{"formula": "monoclinic C₁₅H₁₃BrN₂O", "sg": "P2₁, #4", "xc": "HSE06", "computed band-gap energy [eV]": 4.21}
{"formula": "rhombohedral Y₃Mg₂TiS₈", "sg": "R3̄m, #166", "xc": "HSE06", "computed band-gap energy [eV]": 2.03}
{"formula": "Tl2NiSnTe4", "sg": "I-42m", "xc": "HSE06", "computed band-gap energy [eV]": 0.95}
{"formula": "orthorhombic Ca₃ScSe₄", "sg": "Cmmm, #65", "xc": "HSE06", "computed band-gap energy [eV]": 0.00}
{"formula": "tetragonal Hf₂TaCu", "sg": "P4/mmm, #123", "xc": "PBEsol", "computed band-gap energy [eV]": 0.00}
{"formula": "rhombohedral BaCaBiSbO₆", "sg": "R3, #146", "xc": "mBEEF", "computed band-gap energy [eV]": 2.46}
{"formula": "monoclinic SiO₂", "sg": "P2/c, #13", "xc": "HSE06", "computed band-gap energy [eV]": 7.50, "measured": "SiO2 (amorphous, fused silica): band gap = 9.0 eV (298 K)"}
{"formula": "triclinic RbSn₃₀MoSe₃₂", "sg": "P1, #1", "xc": "HSE06", "computed band-gap energy [eV]": 1.12}